DFT results

formula  space group  system  method  remark  computed band-gap energy [eV]
Ag4SiGeSe2S4  Cm  -  HSE06 hybrid DFT  -  1.0
In0.633Sc0.367N  P63mc  random solid solution  HSE06 hybrid DFT  -  2.2
Gd4Fe3O12  P-1  -  HSE06 hybrid DFT  -  1.7
CdHgTe2  I-42d  (110) face, thickness t = 9.2 Å  r2SCAN+D3(BJ)-ATM  -  1.3
Sr2La2NaLiS2Se4  Amm2  -  HSE06 hybrid DFT  -  2.6
HfZr3Sb2As2  P3m1  -  optB86b-vdW  -  0.0
IrPCl2  P3m1  -  r2SCAN+rVV10  -  2.6
Ca2Mg3Ga  R-3m  -  r2SCAN meta-GGA  -  0.0
Cu2Al2TeS3  C2  -  HSE06 hybrid DFT  -  2.4
Sn2Te5  C2/m  -  HSE06 hybrid DFT  -  0.9
MgFeO2  P4/mmm  -  r2SCAN+rVV10  doubtful: the run may have ended in a false, metastable or unconverged electronic or spin state  0.0
Cs3Ge2Br9  P3m1  -  HSE06 hybrid DFT  -  1.2